Computed values

DFT (r2SCAN) predicts that orthorhombic SnF₂ (remark: signs depend on the cell's orientation) has a r41 (ionic) of 1.07 pm/V, a r63 (ionic) of -0.57 pm/V and a r52 (ionic) of -0.55 pm/V.

DFT (r2SCAN) gives Na₂ZnSiO₄ (No. 33) (remark: signs depend on the cell's orientation) a r42 (ionic) of 1.07 pm/V, a r23 (ionic) of 0.52 pm/V, a r51 (ionic) of -0.48 pm/V, a r13 (ionic) of -0.35 pm/V and a r33 (ionic) of 0.00 pm/V.

DFT (r2SCAN) gives SrGa₂As₂O₇ (No. 155) (remark: signs depend on the cell's orientation) a r11 (ionic) of -0.98 pm/V and a r41 (ionic) of 0.16 pm/V.

DFT (r2SCAN) gives CsLiSO₃·2H₂O (No. 8) (remark: signs depend on the cell's orientation) a r11 (ionic) of 1.53 pm/V, a r21 (ionic) of -1.70 pm/V, a r23 (ionic) of -1.62 pm/V, a r62 (ionic) of -1.34 pm/V, a r33 (ionic) of 1.50 pm/V and a r42 (ionic) of -0.79 pm/V.

DFT (r2SCAN) gives Zn₂MoO₄(TeO₃) (No. 4) (remark: signs depend on the cell's orientation) a r32 (ionic) of 2.88 pm/V, a r43 (ionic) of 1.47 pm/V, a r52 (ionic) of 1.73 pm/V, a r41 (ionic) of 1.46 pm/V, a r12 (ionic) of 0.90 pm/V and a r63 (ionic) of 0.92 pm/V.

DFT (r2SCAN) predicts that Cu₂MgSiSe₃S (No. 8) (remark: signs depend on the cell's orientation) has a r42 (ionic) of -0.34 pm/V, a r51 (ionic) of 0.48 pm/V, a r23 (ionic) of 0.22 pm/V, a r13 (ionic) of -0.08 pm/V, a r33 (ionic) of 0.06 pm/V and a r62 (ionic) of 0.06 pm/V.

DFT (r2SCAN) gives wurtz-stannite Cu₂ZnSiS₄ (remark: signs depend on the cell's orientation) a r33 (ionic) of -0.70 pm/V, a r23 (ionic) of 0.55 pm/V, a r51 (ionic) of 0.59 pm/V, a r42 (ionic) of 0.35 pm/V and a r13 (ionic) of 0.12 pm/V.

r2SCAN and r2SCAN+rVV10 predicts that SnS (No. 36) (remark: signs depend on the cell's orientation) has a r33 (ionic) of -11.7 pm/V, a r13 (ionic) of -9.34 pm/V, a r51 (ionic) of -7.82 pm/V, a r23 (ionic) of 6.47 pm/V and a r42 (ionic) of 2.24 pm/V.

r2SCAN and r2SCAN+rVV10 predicts that AgCd₂AlTe₄ (No. 121) (remark: signs depend on the cell's orientation) has a r41 (ionic) of 1.16 pm/V and a r63 (ionic) of 0.52 pm/V.

r2SCAN and r2SCAN+rVV10 gives Nb₃SBr₇ (No. 156) (remark: signs depend on the cell's orientation) a r33 (ionic) of -0.17 pm/V, a r51 (ionic) of -1.18 pm/V, a r13 (ionic) of -0.74 pm/V and a r22 (ionic) of -0.23 pm/V.

DFT (r2SCAN) gives Ca₃In₂O₆ (No. 26) (remark: signs depend on the cell's orientation) a r33 (ionic) of -2.34 pm/V, a r13 (ionic) of -0.93 pm/V, a r23 (ionic) of -0.93 pm/V, a r42 (ionic) of -0.16 pm/V and a r51 (ionic) of -0.07 pm/V.

r2SCAN and r2SCAN+rVV10 predicts that Ca₂ZnSb₂ (No. 36) (remark: signs depend on the cell's orientation) has a r33 (ionic) of 0.65 pm/V, a r13 (ionic) of 0.96 pm/V, a r51 (ionic) of -0.12 pm/V, a r23 (ionic) of 0.44 pm/V and a r42 (ionic) of -0.48 pm/V.

r2SCAN and r2SCAN+rVV10 gives ordered GeSe₀.₅S₁.₅ (No. 8) (remark: signs depend on the cell's orientation) a r11 (ionic) of -0.03 pm/V, a r23 (ionic) of -0.01 pm/V, a r33 (ionic) of 0.33 pm/V, a r42 (ionic) of 0.16 pm/V, a r53 (ionic) of 0.09 pm/V and a r51 (ionic) of 0.17 pm/V.

DFT (r2SCAN) gives 27H-SiC (remark: signs depend on the cell's orientation) a r51 (ionic) of -0.25 pm/V, a r13 (ionic) of -0.27 pm/V, a r33 (ionic) of 0.69 pm/V and a r22 (ionic) of -0.04 pm/V.

DFT (r2SCAN) gives Ag2CdZn3Ga2S8 (P1) (remark: signs depend on the cell's orientation) a r11 (ionic) of -0.94 pm/V, a r31 (ionic) of 0.66 pm/V, a r21 (ionic) of 0.58 pm/V, a r62 (ionic) of 0.56 pm/V, a r53 (ionic) of 0.52 pm/V and a r23 (ionic) of 0.02 pm/V.

r2SCAN and r2SCAN+rVV10 predicts that ordered Ba₂SiTe₂.₅Se₁.₅ (No. 1) (remark: signs depend on the cell's orientation) has a r53 (ionic) of -0.26 pm/V, a r22 (ionic) of -0.13 pm/V, a r31 (ionic) of -0.06 pm/V, a r43 (ionic) of -0.15 pm/V, a r21 (ionic) of 0.73 pm/V and a r61 (ionic) of -0.08 pm/V.

DFT (r2SCAN) predicts that crawfordite (Na₃Sr(CO₃)(PO₄)) (remark: signs depend on the cell's orientation) has a r22 (ionic) of 1.46 pm/V, a r41 (ionic) of -0.47 pm/V, a r32 (ionic) of 0.21 pm/V, a r61 (ionic) of -0.51 pm/V, a r63 (ionic) of -0.32 pm/V and a r52 (ionic) of 0.25 pm/V.

DFT (r2SCAN) predicts that BiGa₃(BO₃)₄ (No. 155) (remark: signs depend on the cell's orientation) has a r11 (ionic) of -0.36 pm/V and a r41 (ionic) of 0.14 pm/V.

DFT (r2SCAN) predicts that MgGa₂SnN₄ (No. 121) (remark: signs depend on the cell's orientation) has a r63 (ionic) of 0.98 pm/V and a r41 (ionic) of 0.96 pm/V.

DFT (r2SCAN) predicts that MnAlSi (I4mm) (remark: signs depend on the cell's orientation) has a r33 (ionic) of -0.47 pm/V, a r51 (ionic) of 0.10 pm/V and a r13 (ionic) of -0.04 pm/V.

DFT (r2SCAN) predicts that Ca₄HoO(BO₃)₃ (No. 8) (remark: signs depend on the cell's orientation) has a r62 (ionic) of -0.67 pm/V, a r33 (ionic) of 0.75 pm/V, a r21 (ionic) of -0.25 pm/V, a r42 (ionic) of -0.49 pm/V, a r31 (ionic) of 0.57 pm/V and a r11 (ionic) of 0.64 pm/V.

r2SCAN and r2SCAN+rVV10 predicts that AsOF (P21) (remark: signs depend on the cell's orientation) has a r52 (ionic) of 1.13 pm/V, a r63 (ionic) of 1.01 pm/V, a r12 (ionic) of 1.01 pm/V, a r43 (ionic) of -0.87 pm/V, a r41 (ionic) of 0.74 pm/V and a r22 (ionic) of -0.53 pm/V.

DFT (r2SCAN) predicts that Sn4OF6 (P212121) (remark: signs depend on the cell's orientation) has a r63 (ionic) of 1.09 pm/V, a r52 (ionic) of 0.33 pm/V and a r41 (ionic) of 0.32 pm/V.

DFT (r2SCAN) predicts that ordered CuGaTe₀.₅S₁.₅ (No. 5) (remark: signs depend on the cell's orientation) has a r43 (ionic) of 0.78 pm/V, a r32 (ionic) of 0.42 pm/V, a r63 (ionic) of 0.51 pm/V, a r52 (ionic) of 0.40 pm/V, a r41 (ionic) of 0.33 pm/V and a r22 (ionic) of 0.10 pm/V.